Calculated properties

At the r²SCAN level, SrNi5 [P-3, #147] (remark: the magnetic order is undecided) shows a magnetic moment of 0.00 μB/formula unit. At the HSE level, Li2MnTa3O8 [R3m, #160] (remark: another spin order may be lower) shows a magnetic moment of 3.83 μB/formula unit. At the r²SCAN level, CaCd2P2 [P-3m1] shows a magnetic moment of 0.00 μB/formula unit. According to GGA-PBE, HfSn(PO4)2 [P1] has a magnetic moment of 0.00 μB/formula unit. At the PBEsol+SOC level, V2Co3 [I4/mmm] (remark: doubtful; another spin order may be lower) shows a magnetic moment of 1.90 μB/formula unit. At the r2SCAN+rVV10 level, SeF4 [P2_12_12_1, #19] shows a magnetic moment of 0.00 μB/formula unit. According to GGA-PBE, LaFe4B4 [P4_2/n, #86] has a magnetic moment of 0.49 μB/formula unit. According to r²SCAN, Mg8Ni7RuRh8In8 [F-43m, #216] has a magnetic moment of 0.00 μB/formula unit.